DFT results

## Pt2BaS3 [P4_12_12]
r²SCAN results
electron density of states mass: 1.3 m_e
effective density of conduction states at 300 K: 3.8e+19 per cm³
distance to the next conduction band: 0.00 eV
hole mass: 6.0 m_e
hole density of states mass: 8.3 m_e
effective density of valence states at 300 K: 6e+20 per cm³

## WZnMg2N4 [I-42m]
r²SCAN results
electron density of states mass: 0.82 m_e
effective density of conduction states at 300 K: 1.9e+19 per cm³
distance to the next conduction band: 1.43 eV
hole mass: 1.4 m_e
hole density of states mass: 3.9 m_e
effective density of valence states at 300 K: 1.9e+20 per cm³

## TlSrTiCl6 [Cc]
r2SCAN+U+rVV10 results
electron density of states mass: 8.4 m_e
effective density of conduction states at 300 K: 6.1e+20 per cm³
distance to the next conduction band of its spin: 0.00 eV
distance to the conduction bottom of the other spin: 0.59 eV
hole mass: 6.8 m_e
hole density of states mass: 4.1 m_e

## CdSe [I4/m]
r2SCAN+rVV10 results
electron density of states mass: 0.16 m_e
effective density of conduction states at 300 K: 1.6e+18 per cm³
distance to the next conduction band: 2.15 eV
hole mass: 0.63 m_e
hole density of states mass: 1.1 m_e
effective density of valence states at 300 K: 2.7e+19 per cm³
measured: CdSe (P63mc): hole mass = 0.6 m_e (density-of-states)